## Zr4MnFe3 (space group P4/mmm)
r²SCAN with spin–orbit coupling results
magnetocrystalline anisotropy constant: 0.91 MJ/m³
anisotropy energy E_ani: 0.20 meV per magnetic atom
magnetocrystalline anisotropy field μ₀H_A: 5.2 T
magnetic hardness parameter: 2.41
BH_max limit: 39 kJ/m³
spin magnetization μ₀M: 0.44 T

## CrSiO3 (space group C2/c)
r²SCAN with spin–orbit coupling results
magnetocrystalline anisotropy constant: 0.068 MJ/m³
anisotropy energy E_ani: 0.024 meV per magnetic atom

## MgMn2(BO3)2 (space group R3)
r²SCAN with spin–orbit coupling results
magnetocrystalline anisotropy constant: -0.23 MJ/m³
anisotropy energy E_ani: -0.078 meV per magnetic atom

## TlMnSnCl5 (space group C2/c)
r²SCAN with spin–orbit coupling results
magnetocrystalline anisotropy constant: 0.027 MJ/m³
anisotropy energy E_ani: 0.041 meV per magnetic atom

## krausite (KFe(SO4)2·H2O)
r²SCAN with spin–orbit coupling results
magnetocrystalline anisotropy constant: 0.075 MJ/m³
anisotropy energy E_ani: 0.084 meV per magnetic atom

## FeRuIr2 (space group P4/mmm)
r²SCAN with spin–orbit coupling results
magnetocrystalline anisotropy constant: -5.22 MJ/m³
anisotropy energy E_ani: -1.8 meV per magnetic atom

## Mg2Mn3O8 (space group R3m)
r²SCAN with spin–orbit coupling results
magnetocrystalline anisotropy constant: 0.11 MJ/m³
anisotropy energy E_ani: 0.032 meV per magnetic atom
spin magnetization μ₀M: 0.75 T

## Ni2Rh (space group Cmcm)
r²SCAN with spin–orbit coupling results
magnetocrystalline anisotropy constant: 1.74 MJ/m³
anisotropy energy E_ani: 0.13 meV per magnetic atom
magnetocrystalline anisotropy field μ₀H_A: 5.0 T
magnetic hardness parameter: 1.69
BH_max limit: 153 kJ/m³
spin magnetization μ₀M: 0.88 T

## NiCo2O6 (space group C2/m)
r²SCAN with spin–orbit coupling results
magnetocrystalline anisotropy constant: 0.47 MJ/m³
anisotropy energy E_ani: 0.13 meV per magnetic atom

## LaCo2SiP (space group I4mm)
r²SCAN with spin–orbit coupling results
magnetocrystalline anisotropy constant: -1.28 MJ/m³
spin magnetization μ₀M: 0.23 T

## Ti2Co2IrPtZn2 (space group P-4m2)
r²SCAN with spin–orbit coupling results
magnetocrystalline anisotropy constant: 0.22 MJ/m³
anisotropy energy E_ani: 0.075 meV per magnetic atom

## FeNiPt6 (space group P4/mmm)
r²SCAN with spin–orbit coupling results
magnetocrystalline anisotropy constant: -0.86 MJ/m³
anisotropy energy E_ani: -0.31 meV per magnetic atom
spin magnetization μ₀M: 0.63 T